With r2SCAN+rVV10, we obtain for potassium molybdenum sulfide (KMo2S4) (#2) a unit cell volume of 301.6 Å³, a number of formula units Z of 2 and a volume per atom of 21.54 Å³. Calculations on titanium carbide (Ti3C) (#71) with DFT-r2SCAN yield a unit cell volume of 116.8 Å³, a number of formula units Z of 2 and a volume per atom of 14.60 Å³.